Computed values

Within r²SCAN with HSE06 band edges, tin on the indium site in InGa₃O₆ [P1̄] (in the growth that favours it most) (remark: further charges may be stable) is found to have a defect formation energy ΔHD,q (q = +1, EF = EV) of -3.16 eV and a defect formation energy ΔHD,q (q = 0, EF = EV) of 0.57 eV.
Vanadium on the indium site in Ba₃InSe₄Br [I4/mcm] (in the growth that favours it most) was studied in r²SCAN+rVV10 with HSE06 band edges, where its defect formation energy ΔHD,q (q = -4, EF = EV) equals 12.55 eV.
Al vacancy in RuAl2 [Fddd] (in the growth that favours it most) was studied in r²SCAN with HSE06 band edges, where its defect formation energy ΔHD,q (q = 0, EF = EV) equals 1.94 eV, its defect formation energy ΔHD,q (q = -1, EF = EV) equals 1.94 eV, its defect formation energy ΔHD,q (q = -2, EF = EV) equals 1.94 eV and its defect formation energy ΔHD,q (q = -3, EF = EV) equals 1.96 eV.
Nitrogen on the sulfur site in Ga₂SiS [I4̄2d] (in the growth that favours it most) was studied in r²SCAN with HSE06 band edges, where its defect formation energy ΔHD,q (q = 0, EF = EV) equals 3.11 eV and its defect formation energy ΔHD,q (q = -1, EF = EV) equals 3.16 eV.
Within r²SCAN with HSE06 band edges, a sodium-on-tantalum antisite in natrotantite (Na₂Ta₄O₁₁) (site 6b at 0 0 0, in the growth that favours it most) (remark: further charges may be stable) is found to have a defect formation energy ΔHD,q (q = 0, EF = EV) of 6.56 eV, a defect formation energy ΔHD,q (q = -1, EF = EV) of 8.21 eV, a defect formation energy ΔHD,q (q = -2, EF = EV) of 10.81 eV, a defect formation energy ΔHD,q (q = -3, EF = EV) of 12.03 eV and a defect formation energy ΔHD,q (q = -4, EF = EV) of 13.35 eV.
A molybdenum-site vacancy in molybdenum dinitride [P6₃/mmc] (in equilibrium with the phases into which the crystal would decompose) was studied in r²SCAN with HSE06 band edges (remark: further charges may be stable), where its defect formation energy ΔHD,q (q = -1, EF = EV) equals 5.88 eV, its defect formation energy ΔHD,q (q = -2, EF = EV) equals 6.71 eV, its defect formation energy ΔHD,q (q = -3, EF = EV) equals 7.86 eV, its defect formation energy ΔHD,q (q = -4, EF = EV) equals 9.32 eV and its defect formation energy ΔHD,q (q = -5, EF = EV) equals 11.77 eV.
Manganese on the molybdenum site in NdMoO₄Br [P1̄] (site 2i at 0.23 0.82 0.13, in the growth that favours it most) was studied in r²SCAN with HSE06 band edges, where its defect formation energy ΔHD,q (q = 0, EF = EV) equals 4.04 eV, its defect formation energy ΔHD,q (q = -1, EF = EV) equals 4.95 eV, its defect formation energy ΔHD,q (q = -2, EF = EV) equals 7.69 eV and its defect formation energy ΔHD,q (q = -3, EF = EV) equals 10.78 eV.
Within r²SCAN with HSE06 band edges, N on O's site in BiPO4 [P21/m] (site 2e at 0.76 0.25 0.32, in the growth that favours it most) is found to have a defect formation energy ΔHD,q (q = +1, EF = EV) of 1.79 eV, a defect formation energy ΔHD,q (q = 0, EF = EV) of 2.61 eV and a defect formation energy ΔHD,q (q = -1, EF = EV) of 4.29 eV.
Within r²SCAN with HSE06 band edges, fluorine on the oxygen site in tritin tetraoxide [P4₂/mbc] (site 8g at 0.33 0.83 0.25, in the growth that favours it most) is found to have a defect formation energy ΔHD,q (q = +1, EF = EV) of -0.55 eV and a defect formation energy ΔHD,q (q = -1, EF = EV) of 2.79 eV.
Na vacancy in Na3Sn2ClF6 [R-3c] (site 12c at 0 0 0.18, in the growth that favours it most) was studied in r²SCAN with HSE06 band edges, where its defect formation energy ΔHD,q (q = +1, EF = EV) equals -0.22 eV, its defect formation energy ΔHD,q (q = 0, EF = EV) equals 1.17 eV and its defect formation energy ΔHD,q (q = -1, EF = EV) equals 2.83 eV.
S on Se's site in RuSe2 [Pa-3] (in the growth that favours it most) was studied in r²SCAN with HSE06 band edges, where its defect formation energy ΔHD,q (q = 0, EF = EV) equals 0.21 eV.
A hydrogen interstitial in 1:2 ordered perovskite barium magnesium niobium oxide (in the growth that favours it most) was studied in r²SCAN with HSE06 band edges (remark: further charges may be stable), where its defect formation energy ΔHD,q (q = +1, EF = EV) equals -1.66 eV, its defect formation energy ΔHD,q (q = 0, EF = EV) equals 2.14 eV and its defect formation energy ΔHD,q (q = -1, EF = EV) equals 6.73 eV.
Lithium on the zinc site in brannerite-type zinc metavanadate (in the growth that favours it most) was studied in r²SCAN with HSE06 band edges, where its defect formation energy ΔHD,q (q = +3, EF = EV) equals -2.15 eV, its defect formation energy ΔHD,q (q = +2, EF = EV) equals -0.47 eV and its defect formation energy ΔHD,q (q = -1, EF = EV) equals 2.55 eV.
Within r²SCAN with HSE06 band edges, N on S's site in La3MgAlS7 [P63] (site 2b at 1/3 2/3 0.78, in the growth that favours it most) (remark: further charges may be stable) is found to have a defect formation energy ΔHD,q (q = +1, EF = EV) of 3.99 eV, a defect formation energy ΔHD,q (q = 0, EF = EV) of 3.38 eV and a defect formation energy ΔHD,q (q = -1, EF = EV) of 3.79 eV.
Arsenic on the selenium site in 3R-molybdenum(IV) selenide [R3m] (site 3a at 0 0 0.42, in the growth that favours it most) was studied in r²SCAN+rVV10 with HSE06 band edges, where its defect formation energy ΔHD,q (q = 0, EF = EV) equals 0.93 eV and its defect formation energy ΔHD,q (q = -1, EF = EV) equals 1.01 eV.
Within r²SCAN with HSE06 band edges, interstitial arsenic in InGa₇As₈ [F4̄3m] (in the growth that favours it most) is found to have a defect formation energy ΔHD,q (q = +1, EF = EV) of 2.55 eV, a defect formation energy ΔHD,q (q = 0, EF = EV) of 3.31 eV and a defect formation energy ΔHD,q (q = -1, EF = EV) of 4.18 eV.